Q: What does HSE06 give for Bi2WO6 in Pca21?
A: The calculated Eg (direct) is 3.37 eV, the calculated band gap including spin-orbit coupling is 3.35 eV and the calculated SOC-corrected minimum direct gap is 3.35 eV.

Q: What does HSEsol give for chalcopyrite As2SiZn in No. 122?
A: The calculated Eg (direct) is 1.67 eV.
In experiments on it, the smallest direct gap is 2.13 eV (chalcopyrite, 300 K, A transition, pseudodirect material).

Q: What does HSE06 give for FeIrNa2O6 in No. 8?
A: The calculated Eg (direct) is 0.66 eV.

Q: What does HSE06 give for B3BeCsO6 in No. 33?
A: The calculated Eg (direct) is 7.21 eV.

Q: What does HSE06 give for Na2O3V in No. 62?
A: The calculated Eg (direct) is 3.66 eV.

Task: estimate the r²SCAN+rVV10 result for RuNbO5 in P21/c.
Answer: calculated Eg (direct) 0.33 eV

Task: estimate the HSE06 result for C6H7K2NO9S in No. 2.
Answer: calculated Eg (direct) 2.74 eV and calculated band gap including spin-orbit coupling 2.74 eV

Task: estimate the r²SCAN+rVV10 result for Cd2Cl6Cu in No. 12.
Answer: calculated Eg (direct) 0.48 eV